Calculated properties

HSE06+SOC predicts that conduction electrons in AgV3O8 (space group P21/m, monoclinic) has a S (900 K, doping 1e+18 cm⁻³) of -763 uV/K, a S (900 K, doping 1e+19 cm⁻³) of -565 uV/K, a S (900 K, doping 1e+20 cm⁻³) of -366 uV/K and a S (900 K, doping 1e+21 cm⁻³) of -163 uV/K.
HSE06+SOC predicts that hole carriers in Zn3Al2S6 (space group R3, rhombohedral) has a S (900 K, doping 1e+18 cm⁻³) of 731 uV/K, a S (900 K, doping 1e+19 cm⁻³) of 533 uV/K, a S (900 K, doping 1e+20 cm⁻³) of 336 uV/K and a S (900 K, doping 1e+21 cm⁻³) of 148 uV/K.